DFT results

compound  symmetry  functional  bulk elastic modulus [GPa]
Ni3PtZn4  Pmmm  r2SCAN  176
Cd2HgSe2Te  P3m1  MACE-MPA-0 (machine-learned potential)  38
Ca2Ir2P  C2/c  r2SCAN  101
CuGe  P63/mmc  r2SCAN  108
MnSb4O12  P1  r2SCAN+U  126
WTeSe  P-6m2  r2SCAN+rVV10  46
Sc4CP2  I4/mmm  PBEsol  106
BiSeBr  Pnma  r2SCAN+rVV10  22